{"compound": "UBi2O6 (uranium bismuth oxide)", "space_group": "P-3m1, #164", "system": "(0001) biaxial strain, ε_∥ = +1.5%, ε_⊥ = 0", "method": "HSE06+BSE", "remark": "doubtful", "lowest direct exciton binding energy [eV]": 0.338, "first bright exciton energy E_X [eV]": 2.931, "refractive index at 589 nm including excitonic effects": 2.772}
{"compound": "Be12SiB6", "space_group": "Pmm2", "method": "r2SCAN", "ρ_calc [g/cm^3]": 2.22, "decomposition energy (negative if stable) [meV per atom]": 45, "cohesion energy [eV per atom]": 4.61, "total DOS at the Fermi energy [per eV per atom]": 0.12}
{"compound": "Mg2Zn3Se4Te", "space_group": "R3m", "method": "PBEsol", "atomic volume [Å³ per atom]": 25.0}
{"compound": "Si(001) covered by CuSe2", "method": "r2SCAN", "interface energy E_int [J m-2]": 0.01}
{"compound": "Sr2P2O7 (distrontium diphosphate)", "space_group": "Pnma, #62", "method": "r2SCAN", "rate of change of the top mode's frequency with pressure [cm-1/GPa]": 5.9, "mode Grüneisen parameter of the highest-frequency phonon": 0.34, "lowest mode gamma of vibrations at 50 cm-1 or higher": 0.0, "bulk modulus (K) [GPa]": 68}
{"compound": "NiGa2Nb8Te8 (nickel gallium niobium telluride)", "space_group": "I222, #23", "method": "r2SCAN+rVV10", "ρ_calc [g/cm^3]": 6.99, "decomposition energy (negative if stable) [meV per atom]": 25, "cohesion energy [eV per atom]": 4.99, "total DOS at the Fermi energy [per eV per atom]": 0.54}
{"compound": "CuC3NH4I", "space_group": "P-1", "method": "GW (G₀W₀@r2SCAN)", "quasiparticle weight at the valence band maximum": 0.69, "Z_CBM": 0.74}
{"compound": "YNi2Te3 (yttrium nickel telluride)", "space_group": "P2_1/m, #11", "method": "r2SCAN", "real part of the dielectric constant at a wavelength of 633 nm": 3.0, "imaginary part of the dielectric function at 633 nm": 6.2}